DFT results

- Bi3InS6 (space group Ia-3): r2SCAN+rVV10 unit-cell volume 2114 Å³, number of formula units Z 8
- AgCuCoSn (space group F-43m): DFT (LDA) (remark: doubtful) volume of the conventional unit cell (16 atoms) 229.6 Å³, volume per atom 14.35 Å³
- Mo3Co2Cu3 (space group R32): MACE-MPA-0 (machine-learned potential) cell volume (hexagonal axes) 319.4 Å³, number of atoms in the cell 24
- Cs2CaMgAs2 (space group P-4m2): DFT-PBEsol volume of the conventional unit cell 196.0 Å³, number of formula units Z 1, volume per atom 32.67 Å³
- Cr7Ru (space group I4/mmm): DFT-r2SCAN (remark: doubtful) cell volume V 209.3 Å³, number of formula units Z 2
- tetragonal barium peroxide: DFT-PBEsol unit cell volume 97.11 Å³, number of formula units Z 2, volume per atom 16.19 Å³
- zinc blende ZnO: WC unit cell volume 94.48 Å³, number of atoms in the cell 8
- copper: AM05 conventional cell volume 45.07 Å³, number of atoms in the cell 4
- Zr3PtSi4 (space group Pm): SevenNet-0 (machine-learned potential) cell volume V (8 atoms) 139.0 Å³, volume per atom 17.38 Å³
- UReB3 (space group P6_3/mmc): LDA+SOC unit cell volume (Z = 2) 109.6 Å³, volume per atom 10.96 Å³
- Mg2Cd2ZnTe5 (space group Imm2): DFT-PBEsol volume of the conventional unit cell 651.8 Å³, number of atoms in the cell 20
- Ca4Au2S (space group P21/m): DFT-PBEsol unit cell volume (Z = 2) 383.6 Å³
- YTiGe (space group P4/nmm): DFT-PBEsol unit cell volume (Z = 2) 122.0 Å³
- ordered Ba1.5Sr1.5TaN3 (space group Pm): DFT-HSE06 cell volume 312.8 Å³, number of atoms in the cell 14
- Nb3VAu2 (space group Pm): DFT-r2SCAN unit cell volume (Z = 1) 101.2 Å³, volume per atom 16.87 Å³
- UIr2 (space group Fd-3m): DFT-r2SCAN cell volume (24 atoms) 426.7 Å³